Simulation summary

Task: estimate the HSE06 + spin-orbit coupling result for valence-band holes in Ba2O6PbU [Fm-3m].
Answer: (S²σ/τ)_max at room temperature 22 ×10¹⁰ W/(m K² s), (S²σ/τ)_max at T = 600 K 36 ×10¹⁰ W/(m K² s) and (S²σ/τ)_max at T = 900 K 40 ×10¹⁰ W/(m K² s)

Q: What does r2SCAN+rVV10 give for EuI4Rb2 [Pbam]?
A: The separation of the two highest valence bands in the VBM spin channel is 0.00 eV and the separation of the valence-band edges of the two spin channels is 2.69 eV.

Task: estimate the r²SCAN result for HfSc2 [Cm].
Answer: volume 23.7 Å³/atom

Task: estimate the r²SCAN result for AlGeO5Y [Pbam].
Answer: Y a-axis RMS displacement at 298 K 0.059 Å, rms vibrational amplitude of Y in the b direction at 298 K 0.055 Å, root-mean-square displacement of yttrium along the c axis at 298 K 0.060 Å, Al a-axis RMS displacement at 298 K 0.061 Å, rms vibrational amplitude of Al in the b direction at 298 K 0.058 Å and root-mean-square displacement of aluminum along the c axis at 298 K 0.053 Å

Task: estimate the r²SCAN result for AlU [Pmma].
Answer: unscreened plasma energy of the conduction electrons 3.41 eV, lowest bare plasma energy over all polarisations 3.02 eV, energy of the lowest plasmon mode 15.20 eV, localized surface plasmon resonance quality factor −ε_1/ε_2 at 633 nm 0.01, solar absorptance at zero transmittance 34 % and T_lum (film thickness 10 nm) 11 %

Q: What does PET-OMat-S (machine-learned potential) give for ordered BaMgSe0.5S1.5 [Pmm2]?
A: The enthalpy of formation is -1.72 eV per atom.

Task: estimate the HSEsol result for ordered Mg0.25Zn0.75Se0.25Te0.75 [Amm2].
Answer: calculated minimum direct band gap 1.466 eV

Q: What does SevenNet-l3i5 (machine-learned potential) give for AlY2Zn (110) [P4/mmm] (5.0 Å thin film)?
A: The surface energy per unit area is 0.81 J m-2.

Task: estimate the GFN1-xTB (tight binding) result for Nb5Se4 [I4/m].
Answer: average DOS within approximately ±0.4 eV of the Fermi level 1.652 states/eV per atom

Task: estimate the r2SCAN+rVV10 result for CeS4Tl2Y [P2/m].
Answer: saturation magnetisation μ_0M_s 0.054 T

Q: What does r²SCAN give for Sr3OsN3 [P63/m]?
A: The principal EFG component V_zz at the Sr site is 6.99 ×10²¹ V/m², the (V_xx − V_yy)/V_zz at the Sr site is 0.03, the Sr quadrupolar coupling magnitude is 51.6 MHz, the frequency of the uppermost Sr NQR line is 8.59 MHz and the principal EFG component V_zz at the N site is -0.87 ×10²¹ V/m².

Q: What does r²SCAN give for Co3MgP2 [C2/m]?
A: The density of states at the Fermi level is 0.43 per eV per atom.

Q: What does r²SCAN give for Au2Ba6OPt [P2_1/c]?
A: The ⟨V_Bader⟩(Ba) is 32.8 Å^3, the ⟨V_Bader⟩(Pt) is 39.5 Å^3, the ⟨V_Bader⟩(Au) is 48.5 Å^3 and the ⟨V_Bader⟩(O) is 18.4 Å^3.

Q: What does r2SCAN+rVV10 give for the Co2MnGe(100)/CaS(100) interface (remark: this method failed a lab check: work of separation)?
A: The ideal work of separation is 1.33 J m-2.

Q: What does r2SCAN+rVV10 with HSE06 band edges give for the ScPdSb(110)/AlGaAs2(112) [zincblende (110)] heterointerface?
A: The valence band discontinuity ΔE_v (positive if higher in the film) is 1.02 eV and the conduction band discontinuity ΔE_c (positive if higher in the film) is -0.327 eV.

Q: What does r2SCAN+U give for KGeWO5 [C2/c]?
A: The Néel transition temperature is 34 K, the mean-field ordering temperature is 59 K, the paramagnetic Curie–Weiss temperature is 27 K, the magnon bandwidth W is 48 meV, the maximum magnon velocity is 8.9 km/s and the min. magnon speed is 3.6 km/s.